Calculated properties

Task: estimate the PET-OMat-S (machine-learned potential) result for CdSnO3 in Pnma.
Answer: volume of the conventional unit cell (Z = 4) 253.6 Å³

Task: estimate the LAK result for A15 AlMo3 in No. 223.
Answer: unit cell volume 125.1 Å³ and number of formula units Z 2

Q: What does PBEsol give for Y2IrNiB2N2 in P-4m2?
A: The unit cell volume is 94.59 Å³ and the number of atoms in the cell is 8.

Q: What does MACE-MPA-0 (machine-learned potential) give for AlRhCo2 in No. 123?
A: The unit cell volume (Z = 1) is 50.08 Å³ and the volume per atom is 12.52 Å³.

Q: What does r2SCAN give for Bi2AlSr in No. 123?
A: The volume of the unit cell is 118.3 Å³ and the number of atoms in the cell is 4.

Task: estimate the r2SCAN+U result for NiAsO4 in No. 109.
Answer: unit cell volume (24 atoms) 224.4 Å³

Task: estimate the GFN1-xTB (tight binding) result for Al2PAs in Pmc21.
Answer: unit cell volume 171.5 Å³ and number of formula units Z 2

Task: estimate the SevenNet-l3i5 (machine-learned potential) result for Sn3Ag5Au4 in No. 156.
Answer: unit-cell volume (Z = 1) 237.9 Å³

Task: estimate the PET-OMat-S (machine-learned potential) result for HgCdTe2 in No. 123.
Answer: unit cell volume 115.7 Å³ and number of atoms in the cell 4

Task: estimate the r2SCAN result for SrHfO3 (strontium hafnium oxide) in No. 74.
Answer: unit cell volume 273.6 Å³ and number of formula units Z 4

Task: estimate the r2SCAN result for Mg2NaRbF6 in No. 25.
Answer: cell volume 126.2 Å³ and number of formula units Z 1

Task: estimate the vdW-DF3-opt1 result for Mg2Zn2S2SeTe in Pm.
Answer: cell volume 191.7 Å³ and number of formula units Z 1